Computed values

crystal; symmetry; system; functional; result
In2Al5P5Sb2; R3m; +1.5% uniaxial strain along [11-20]; DFT-HSE06; cell volume per atom 24 A^3/atom
hexaindium heptasulfide; P21/m; holes; HSE06 + SOC; "thermoelectric power (TEP) at 600 K with doping of 1e+18 per cubic centimetre 492 μV K⁻¹; thermoelectric power (TEP) at 600 K with doping of 1e+19 per cubic centimetre 297 μV K⁻¹; thermoelectric power (TEP) at 600 K with doping of 1e+20 per cubic centimetre 124 μV K⁻¹"